Within MACE-MPA-0 (machine-learned potential), MnNaSe2 [I-4m2] is found to have a wavenumber of the lowest-lying optical phonon at the Brillouin zone centre (negative if imaginary) of 52.51 1/cm.
BInNP [R3m] (under 10 GPa pressure) was studied in PET-OMAD-S (machine-learned potential), where its wavenumber of the lowest-lying optical phonon at the Brillouin zone centre (negative if imaginary) equals 131.8 1/cm, its isotropic average of the lattice thermal conductivity tensor at 300 K equals 87.91 W/m·K, its κL perpendicular to c at 300 K equals 99.87 W/m·K, its c-axis lattice thermal conductivity at 300 K equals 63.99 W/m·K and its isotopically pure lattice thermal conductivity κ_pure at 300 K, averaged over x, y and z equals 89.75 W/m·K.